Formula & Symmetry & Functional & Result \\
\hline
RhGe & Pnma & PBEsol & cell volume 118.6 Å³; number of atoms in the cell 8 \\
Sr2HfPbO6 & Pmm2 & MACE-MPA-0 (machine-learned potential) & unit cell volume 150.8 Å³; number of atoms in the cell 10 \\
ScVSiGe & Pmc21 & SevenNet-l3i5 (machine-learned potential) & cell volume V (Z = 2) 131.2 Å³ \\
AgMnSe2 & P-3m1 & r2SCAN+rVV10 & cell volume (Z = 1) 79.85 Å³; volume per atom 19.96 Å³ \\
CsPbPS4 & P212121 & PBEsol & conventional cell volume 777.3 Å³; number of formula units Z 4; volume per atom 27.76 Å³ \\
W3Ge & Pm-3n & PET-MAD-S 1.6 (machine-learned potential) & volume of the conventional unit cell 122.0 Å³; number of formula units Z 2 \\
In3NAs2 & Imm2 & MACE-MPA-0 (machine-learned potential) & unit-cell volume (Z = 2) 289.3 Å³ \\
SrCaMgSbAs & Cmc21 & r2SCAN+rVV10 & cell volume 584.2 Å³; number of atoms in the cell 20 \\
Rb2ZnSnTe4 & I-42m & r2SCAN+rVV10 & conventional cell volume (16 atoms) 554.2 Å³ \\
ZnCo2Ge & Fm-3m & PBEsol & volume of the conventional unit cell (Z = 4) 181.2 Å³ \\
NbFe2Rh3 & Cmmm & r²SCAN & volume of the unit cell 2118 Å³; number of formula units Z 26 \\
Na3Cr2FeO6 & C2/m & PBE+U & volume of the unit cell (Z = 2) 259.4 Å³ \\